Simulation summary

Within r2SCAN, Ni16GeP5 (space group P-1, #2) is found to have an electrons per atom (filled shells, P 3p) of 3.8 and a band centre from the Fermi level (filled shells, P 3p) of -6.03 eV.
InSbSe4 (space group P2/m, #10) was studied in r2SCAN+SOC (remark: The undoped crystal's own electrons and holes change the coefficient by 10 μV/K or more up to 10²⁰ per cm³ at 300 K, up to 10²¹ at 600 K and up to 10²¹ at 900 K, and the second set's often at heavier doping and lower temperature too. Those values, of which some even have their sign reversed, hang on the overlap, and on giving electrons and holes the same relaxation time. r2SCAN can close a real gap. HSE06 gives these bands a gap of 0.11 eV), where its undoped conductivity over relaxation time (third, 300 K) equals 10 ×10¹⁸ per Ω m s, its undoped conductivity over relaxation time (third, 600 K) equals 13 ×10¹⁸ per Ω m s and its undoped conductivity over relaxation time (third, 900 K) equals 16 ×10¹⁸ per Ω m s.
Within r2SCAN+U, Am3Mn4YO12 (space group Pm, #6) is found to have a magnetic moment of 0.10 μB per atom.
Within r2SCAN, CaTi5O11 (space group Pnma) is found to have a highest polar longitudinal frequency of 922 cm-1.
Within r2SCAN, CaAs2 (space group Cmcm) is found to have a width of hyperbolic range of 0.75 eV and a mean interband ε2 from 800 to 2500 nm of 18.
antifluorite Rb2Te was studied in HSEsol, where its formation energy equals -1.12 eV per atom.
Within r2SCAN+rVV10, a-Y2O3-HfO2 (35.1 mol% Y2O3, balance HfO2) (remark: a learned potential made the glass) is found to have a density of 7.225 g/cm³, a Young's modulus of 118.058 GPa, a mean coordination of the cations of 6.374, a mean bond length of 2.208 Å and a formation energy of -3.789 eV/atom.
Within r2SCAN+rVV10 with HSE06 band edges, interstitial Te in Cd3ZnTe4 (space group P-43m) is found to have a transition level above valence band (+1/0) of 0.34 eV and a transition level below conduction band (+1/0) of 1.38 eV.
gamma-CuBr (space group F-43m) was studied in revPBE+D3, where its formation energy equals -0.06 eV per atom. Experimentally, CuBr (F-43m) has a formation enthalpy of -25 kcal/mol (298 K).
Within r2SCAN, TaNbW2 (space group F-43m) is found to have a colour CIELAB (L*) of 79, a colour CIELAB (a*) of 0.00, a colour CIELAB (b*) of 2 and a colour CIELAB (C*) of 2.
Holes in Zn2SeS (space group R3m, #160) was studied in HSE06+SOC, where its Seebeck coefficient at 900 K (doping 1e+18 per cm³) equals 643 μV/K, its Seebeck coefficient at 900 K (doping 1e+19 per cm³) equals 446 μV/K, its Seebeck coefficient at 900 K (doping 1e+20 per cm³) equals 262 μV/K and its Seebeck coefficient at 900 K (doping 1e+21 per cm³) equals 121 μV/K.
NbCsO3 (space group P2_1/c, #14) was studied in r2SCAN, where its formation energy equals -2.73 eV per atom.
The Mössbauer hyperfine parameters of 197Au in ZnAuCuMn (space group F-43m, #216) was studied in r2SCAN, where its quadrupole splitting (Au) equals 0.00 mm/s.
Within r2SCAN, Rh3In (space group I4/mmm) is found to have a states at the Fermi level per eV per atom of its element (Rh 4d) of 0.97, a states at the Fermi level per eV per atom of its element (In 5s) of 0.052 and a states at the Fermi level per eV per atom of its element (In 5p) of 0.11.
Al2Mg2Te5 (space group P-3m1, #164) was studied in HSE06, where its calculated band gap equals 1.44 eV.
RuNiHfSc (space group F-43m, #216) was studied in r2SCAN, where its colour CIELAB (L*) equals 71, its colour CIELAB (a*) equals 2, its colour CIELAB (b*) equals 2 and its colour CIELAB (C*) equals 3.